Zr2Au2Ga3 (space group Cmcm) by r2SCAN => states at Fermi level with spin-orbit coupling 0.38 per eV per atom
Ni4Au3 (space group I4/mmm, tetragonal) by r2SCAN => states at Fermi level with spin-orbit coupling 0.76 per eV per atom
La4Pt2Au3 (space group P-3m1, trigonal) by r2SCAN => states at Fermi level with spin-orbit coupling 0.64 per eV per atom
Mg5PtAu2 (space group Pbam) by r2SCAN => states at Fermi level with spin-orbit coupling 0.33 per eV per atom
Hf2Pd9Cu (space group P4/mmm, tetragonal) by r2SCAN => states at Fermi level with spin-orbit coupling 0.50 per eV per atom
TaW5 (space group C2/m, monoclinic) by r2SCAN => states at Fermi level with spin-orbit coupling 0.32 per eV per atom, cohesive energy with spin-orbit coupling 7.66 eV/atom
Y3Pt2Al9 (space group Immm) by r2SCAN => states at Fermi level with spin-orbit coupling 0.34 per eV per atom, cohesive energy with spin-orbit coupling 4.68 eV/atom
Hf3Zr3IrSb2 (space group P-62m, hexagonal) by r2SCAN => states at Fermi level with spin-orbit coupling 0.60 per eV per atom